First-principles data

1. Ca2BeAsP (space group Cmc21, #36): r2SCAN+rVV10 total spin moment per formula unit 0.00 μB
2. Heusler Co2MnSi (space group Fm-3m, #225): vdW-DF-cx magnetic moment 5.0 μB per formula unit
3. LiRuZnSb (space group F-43m, #216): r2SCAN+rVV10 net moment m per formula unit 0.00 μ_B
4. MnRu3B2C2 (space group P-6m2): DFT-LDA (remark: doubtful) total spin moment 0.19 μB per formula unit
5. Sr4TaP (space group P-3m1, #164): r2SCAN meta-GGA total magnetic moment per formula unit 0.94 μB
6. K2LiInAs2 (space group Ibam, #72): HSEsol magnetic moment per formula unit 0.00 μB
7. InGa2N3 (space group Cmc21, #36): r2SCANh total magnetization 0.00 μB per formula unit
8. Tc2RuSi2 (space group I4mm): r2SCAN meta-GGA net magnetic moment 0.00 μB per formula unit
9. Zn8TlAl7As8S8 (space group R3m, #160): r2SCANh total spin moment 0.00 μB/formula unit
10. MgRuO3 (space group R-3): DFT (PBEsol) (remark: doubtful: the run may have ended in a false, metastable or unconverged electronic or spin state) magnetic moment 0.05 μB/formula unit
11. Na5Fe2Au3O10 (space group C2/m): r2SCAN+U (remark: the magnetic order is undecided) magnetic moment per formula unit 0.00 μB
12. Bi2SnTe4 (space group R-3m, #166): r2SCAN meta-GGA total magnetic moment per formula unit 0.00 μB
13. Ti4Ni3Pd2 (space group C2/m, #12): r2SCAN meta-GGA total spin moment per formula unit 2.49 μB
14. GeTc2O6 (space group P42/mnm, #136): HSE06 hybrid DFT total magnetization 0.00 μB per formula unit
15. WMnP2 (space group P63/mmc, #194): r2SCAN meta-GGA total spin moment 0.00 μB/formula unit
16. LaBi3Ge3Se3S9 (space group Cc, #9): r2SCAN meta-GGA net moment m per formula unit 0.00 μ_B